compound & symmetry & functional & result \\
\hline
Nb2Mo3Al & R-3m & HSE & volume of the conventional unit cell (hexagonal axes) 296.3 Å³; number of formula units Z 3 \\
MgZnPt2O6 & R3 & HSE & volume of the conventional unit cell (hexagonal axes) 312.9 Å³; number of formula units Z 3 \\
AgGaSe2 & R-3m & HSE & volume of the conventional unit cell (hexagonal axes) 245.4 Å³; number of atoms in the cell 12; volume per atom 20.45 Å³ \\
Pb2CdBeSe4 & P3m1 & r²SCAN+rVV10 & volume of the conventional unit cell (Z = 1) 232.9 Å³ \\
Ru2TiNiAl4 & P4mm & GGA-PBEsol & volume of the conventional unit cell (Z = 1) 108.3 Å³ \\
TiGa2F8 & C2/m & PET-MAD-S 1.6 (machine-learned potential) & volume of the conventional unit cell 293.0 Å³; number of atoms in the cell 22 \\
Sr2Cu3O5 & Cmmm & r²SCAN+rVV10 & volume of the conventional unit cell (20 atoms) 259.6 Å³ \\
Na3Sc2(BO3)3 & R-3c & r²SCAN & volume of the conventional unit cell (hexagonal axes) 1276 Å³; number of formula units Z 6 \\
SrCa2Si6 & C2/m & r²SCAN & volume of the conventional unit cell 398.2 Å³; number of atoms in the cell 18 \\
CoPd & P4/mmm & WC & volume of the conventional unit cell 25.52 Å³; number of formula units Z 1 \\
Zr3PtB3 & Cmcm & r²SCAN & volume of the conventional unit cell 1896 Å³; number of atoms in the cell 140 \\
YBiTiO5 & Pnma & HSE06+D3 & volume of the conventional unit cell (Z = 4) 436.8 Å³ \\
In6S2Se2Te5 & C2/m & r²SCAN+D3(BJ) & volume of the conventional unit cell 855.8 Å³; number of formula units Z 2 \\
Li2CuCrO4 & Imma & r²SCAN & volume of the conventional unit cell (32 atoms) 276.2 Å³; volume per atom 8.630 Å³ \\
1T-SnSe2 & P-3m1 & PET-MAD-S 1.6+D3(BJ) (machine-learned potential) & volume of the conventional unit cell 78.26 Å³; number of formula units Z 1 \\
Ca(BH4)2 & P41212 & HSE & volume of the conventional unit cell (Z = 4) 528.4 Å³ \\
TaCoNi2 & Amm2 & EAM (force field) & volume of the conventional unit cell (Z = 4) 192.0 Å³ \\
K4Sn2Si3O12 & R-3c & r²SCAN & volume of the conventional unit cell (hexagonal axes, Z = 6) 1688 Å³ \\
Si2GeSn & R3m & GGA-PBEsol & volume of the conventional unit cell (hexagonal axes, 12 atoms) 291.9 Å³ \\
RbLiZnF6 & P312 & DFT-LDA & volume of the conventional unit cell (9 atoms) 123.8 Å³ \\
Mg3ZnY2Si4 & Fmmm & DFT-LDA & volume of the conventional unit cell 742.6 Å³; number of formula units Z 4 \\
Pd2CuAl & P4/mmm & r²SCAN & volume of the conventional unit cell 54.31 Å³; number of atoms in the cell 4 \\
scheelite-type BaMoO4 & I41/a & r²SCAN+SOC & volume of the conventional unit cell 402.3 Å³; number of atoms in the cell 24 \\
C34H24S2 & C2/c & SCAN+rVV10 & volume of the conventional unit cell (240 atoms) 2294 Å³ \\
TaZr4W5 & P4/mmm & optPBE-vdW & volume of the conventional unit cell (10 atoms) 186.2 Å³; volume per atom 18.62 Å³ \\
BaLaCuO3 & Cmcm & r²SCAN & volume of the conventional unit cell 456.0 Å³; number of atoms in the cell 24; volume per atom 19.00 Å³ \\
Zr3Cd & P63/mmc & r²SCAN & volume of the conventional unit cell 178.1 Å³; number of formula units Z 2; volume per atom 22.26 Å³ \\
Ba3TiO5 & P4/ncc & r²SCAN+U & volume of the conventional unit cell 645.8 Å³; number of atoms in the cell 36; volume per atom 17.94 Å³ \\
BaCaAg2P2 & P-3m1 & r²SCAN & volume of the conventional unit cell 139.9 Å³; number of formula units Z 1 \\
anti-rutile Ti2N & - & OFR2 & volume of the conventional unit cell 73.06 Å³; number of atoms in the cell 6 \\
Hf2Zr2SO5 & P1 & GGA-PBEsol & volume of the conventional unit cell (10 atoms) 136.8 Å³ \\
TaW3Si8 & P4/mmm & r²SCAN & volume of the conventional unit cell 163.9 Å³; number of atoms in the cell 12 \\